[r²SCAN+U, quasi-harmonic to first order, at constant pressure, with the electrons' part, if any] MgRh2TiO6 (Pc): r2SCAN+U isobaric heat capacity at 300 K = 185 J/(mol K)
[r²SCAN+U, quasi-harmonic to first order, at constant pressure, with the electrons' part, if any] Ac2Cu2O5 (Pbam): r2SCAN+U isobaric heat capacity at 300 K = 196.2 J/(mol K)
[r²SCAN+U, quasi-harmonic to first order, at constant pressure, with the electrons' part, if any] Ruddlesden-Popper Sr₃Fe₂O₆: r2SCAN+U isobaric heat capacity at 300 K = 233 J/(mol K)